At the r²SCAN+rVV10 with HSE06 band edges level, Zr on Er's site in PrErH2Cl4 (space group P-6m2) shows a photoluminescence linewidth at 300 K for recombination of a valence-band hole with the defect in charge state 0 of 0.60 eV.
According to r²SCAN+rVV10, Sn$_{2}$NaCl$_{5}$ (space group Pnnm) has an electron density-of-states effective mass of 2.3 m_0, an electron effective density of states (Nc) at 300 K of 8.8e+19 per cm³, an E$_{CB2}$ − E$_{CB1}$ of 0.13 eV, an effective mass of a hole (m*$_{h}$) of 1.3 m_0, a m*$_{DOS}$,h of 1.3 m_0 and a valence-band effective DOS at 300 K of 3.8e+19 per cm³.